Calculated properties

Q: What does PBEsol give for HfTiSnO6 (P312) (at 4.5 GPa)?
A: The lowest q = 0 optical phonon frequency ν_opt (minus sign if imaginary) is 63.05 cm^-1, the orientationally averaged electronic relative permittivity ε_r,∞ is 5.579, the polarization-averaged long-wavelength refractive index is 2.362 and the extraordinary minus ordinary refractive index is -0.226.

Q: What does r2SCAN give for Bi2PaMoO8 (Cmmm, No. 65)?
A: The hull distance is 141 meV/atom, the cohesive energy E_c is 5.47 eV/atom, the density is 7.97 g cm⁻³ and the ΔE_f with SOC is -2.125 eV/atom.

Q: What does r2SCAN give for monoclinic GaAlO3 (C2/m)?
A: The Δa/a (%) per 1% ΔV/V is 0.42, the axial strain ε_b (%) at a volume strain of 1% is 0.33 and the percentage lattice strain Δc/c at 1% volume dilatation is 0.27.

Q: What does PBEsol give for Co7Ni5 (Pmm2, No. 25) (uniaxially strained by +2% along [001])?
A: The unit-cell edge length a is 2.427 Å, the lattice parameter b is 7.304 Å, the unit cell dimension c is 7.077 Å, the density is 9.346 g cm⁻³, the avg. NN distance r_NN is 2.423 Å and the shortest bond length from Ni to its first coordination sphere is 2.427 Å.

Task: estimate the r2SCAN+rVV10 result for W3RhP2 (Pmmn, No. 59).
Answer: E_form -0.38 eV/atom

Task: estimate the r2SCAN result for the Nb3GaC (130) surface (Cmcm, No. 63) (Ga termination above Nb).
Answer: workfunction 4.39 eV

Q: What does DD-RSH-CAM with spin-orbit coupling give for Ba2AgP (R-3m, No. 166)?
A: The computed energy gap is 1.29 eV.

Task: estimate the r2SCAN result for the ZnAl2SnN4 (010) surface (Pc, No. 7).
Answer: surface formation energy 1.69 J/m²

Q: What does r2SCAN give for CuP2O6 (C2/c, No. 15)?
A: The V/N is 14.4 Å³/atom.

Task: estimate the r2SCAN result for Bi6CrO12 (R-3, No. 148).
Answer: effective mass of holes in the a–b plane 0.74 m_0 and hole effective mass along the c axis 4.0 m_0

Q: What does r2SCAN+rVV10 and r2SCAN give for BaLaCuTe3 (Cmcm, No. 63)?
A: The position of the strongest infrared absorption band is 120 cm^-1, the intensity of the strongest IR band is 338 km/mol, the ΣI_IR is 973 km/mol and the highest polar longitudinal optical phonon frequency is 180 cm^-1.

Task: estimate the r2SCAN+rVV10 with HSE06 band edges result for a CaAg(010) [Cmcm]/CaIn2P2(10-12) [P6_3/mmc] Schottky contact (remark: this method failed a lab check: a barrier's change between two metals on one substrate).
Answer: Schottky barrier height for electrons 1.11 eV and Schottky barrier height for holes 0.03 eV

Q: What does HISS give for an As-for-O substitution (site 1 of 6) in Bi2S3O12 (C2/c, No. 15) (1/24 substitution)?
A: The computed HOMO-LUMO gap is 2.873 eV, the total magnetic moment per cell is 1 μ_B and the maximum site-projected spin moment is 0.426 μ_B.

Q: What does r2SCAN+rVV10 shifted to the HSE06 gap give for CsYMgS3 (Cmcm, No. 63)?
A: The refractive index n along [100] at λ = 589 nm is 2.18, the refractive index at 589 nm for light polarized along b is 2.09 and the refractive index at 589 nm for light polarized along c is 2.15.

Task: estimate the r2SCAN with HSE06 band edges result for a P-site vacancy in chalcopyrite CdGeP2 (I-42d, No. 122).
Answer: zero-phonon transition energy for electron capture by the q = 0 defect 0.96 eV, relaxation energy E_rel (electron capture, initial charge 0) 0.31 eV, mean phonon energy of the q → q − 1 electron-capture transition with q = 0 21 meV, configuration-coordinate crossing-point barrier for electron capture by the 0 charge state 0.33 eV, E_em (radiative e⁻ capture, initial charge 0) 0.65 eV and emission bandwidth at 300 K for electron capture by a center of charge 0 0.31 eV

Q: What does r2SCAN give for a Ga-for-Sn substitution in SnPSe3 (P2_1/c, No. 14) (1/8 substitution)?
A: The substitutional energy is 0.92 eV.

Q: What does r2SCAN+rVV10 give for BaCuMnTe3 (Cmcm, No. 63)?
A: The saturation magnetization is 0.28 T and the spin polarization P at the Fermi energy is 78 %.

Task: estimate the r2SCAN result for InNb3O9 (P21).
Answer: bulk modulus 92.2 GPa

Q: What does r2SCAN give for ordered Mg0.5Cd0.25Zn0.25O (I-42m, No. 121)?
A: The effective mass of holes in the a–b plane is 2.0 m_0 and the hole effective mass along the c axis is 3.7 m_0.

Task: estimate the r2SCAN + spin-orbit coupling result for TbCoSi3 (I4mm, No. 107) (remark: The undoped crystal's own electrons and holes change the coefficient by 10 μV/K or more up to 10²¹ per cm³ at 300 K, up to 10²¹ at 600 K and up to 10²¹ at 900 K, and the second set's often at heavier doping and lower temperature too. Those values, of which some even have their sign reversed, hang on the overlap, and on giving electrons and holes the same relaxation time).
Answer: thermoelectric power of the undoped crystal parallel to the a axis at 300 K 0 uV/K, thermoelectric power of the undoped crystal parallel to the a axis at 600 K -4 uV/K, thermoelectric power of the undoped crystal parallel to the a axis at 900 K -7 uV/K, thermopower S (undoped, c direction, 300 K) 6 uV/K, thermopower S (undoped, c direction, 600 K) 13 uV/K and thermopower S (undoped, c direction, 900 K) 18 uV/K

Q: What does r2SCAN give for Gd2RuB6 (Pbam, No. 55)?
A: The C44 is 181 GPa, the C55 is 188 GPa and the C66 is 196 GPa.

Task: estimate the r2SCAN result for Lu2CuB4O10 (P2_1/c, No. 14).
Answer: B–O nearest-neighbor distance 1.41 Å, Cu–O nearest-neighbor distance 1.93 Å and Lu–O nearest-neighbor distance 2.17 Å

Q: What does HSE06 give for a C substitutional complexed with an interstitial F atom in diamond-cubic Ge?
A: The trap level E_t − E_v (+/-) is 0.25 eV and the trap depth E_c − E_t (+/-) is 0.49 eV.

Q: What does r2SCAN give for La2AgZn4In3 (P-4m2, No. 115)?
A: The plasma energy ħω_p is 4.42 eV, the rms electron group velocity at E_F is 6.81 ×10⁵ m/s, the interconnect figure of merit ρλ is 17.9 ×10⁻¹⁶ Ω m², the ω_p,min is 4.11 eV, the maximum plasma frequency is 4.57 eV and the ρ × λ (best axis) is 16.0 ×10⁻¹⁶ Ω m².

Q: What does r2SCAN give for Pd7Al3 (C2/m)?
A: The σ_abs/V for a small spherical nanoparticle in water at λ = 400–700 nm is 18 μm²/μm³ and the σ_abs/V for a small spherical nanoparticle in water at λ = 700–1350 nm is 4.5 μm²/μm³.

Task: estimate the r2SCAN result for BaCa2Zn (I4/mmm, No. 139).
Answer: magnitude of the Zn quadrupole coupling constant 1.57 MHz and highest ν_NQR(Zn) 0.472 MHz

Q: What does r2SCAN give for a neutral F-site vacancy in SrCuSeF (P4/nmm, No. 129) (in the fluorine-rich limit)?
A: The formation energy E_f is 6.79 eV.

Q: What does r2SCAN+rVV10 with dielectric-dependent hybrid r2SCAN band edges give for P-4m2 InGaP2(100) [zincblende (110)] on I-42d CdSiAs2(110) (remark: not checked against measurements)?
A: The VBO (film − the substrate) is -0.20 eV and the CBO (film − the substrate) is 0.15 eV.

Q: What does r2SCAN give for Na3CmF8 (I4/mmm, No. 139)?
A: The Fermi-level density of states projected onto Cm 6d orbitals (eV⁻¹ per Cm atom) is 0.002, the Fermi-level density of states projected onto Cm 5f orbitals (eV⁻¹ per Cm atom) is 2.02 and the partial DOS of F 2p states at E_F per eV and F atom is 0.38.

Task: estimate the r2SCAN+rVV10 result for C7H12AgBrN2O7S (P-1, No. 2).
Answer: E_form -0.59 eV/atom

Task: estimate the r2SCAN+U+rVV10 result for Cs3NaV2Cl9 (C2/m, No. 12).
Answer: electron density-of-states effective mass 11 m_0, effective density of states in the conduction band at 300 K 9.2e+20 cm⁻³, separation between the lowest conduction band and the next one of the same spin 1.98 eV, effective mass of holes 16 m_0, hole DOS mass m_dh 8.7 m_0 and effective valence band density of states (300 K) 6.5e+20 cm⁻³

Q: What does r2SCAN give for Pd3Pt3Zn (P63/m)?
A: The saturation magnetization is 0.14 T and the spin polarization P at the Fermi energy is -39 %.